| formula | space group | method | remark | result |
|---|---|---|---|---|
| PrMn₃Te₂O₁₂ | P1, #1 | DFT (r2SCAN) | 4f moments left out; the magnetic order is undecided | net magnetic moment 0.00 μB per formula unit |
| LiZnHB2O5 | P1 | DFT (r2SCAN) | - | magnetic moment per formula unit 0.00 μB |